DFT results

## KWO2F3 (space group No. 74)
r2SCAN results
E_above_hull: 18 meV atom⁻¹
crystal binding energy relative to isolated atoms: 5.22 eV atom⁻¹
crystal density: 4.56 g/cm^3
formation energy per atom including spin-orbit coupling: -2.763 eV atom⁻¹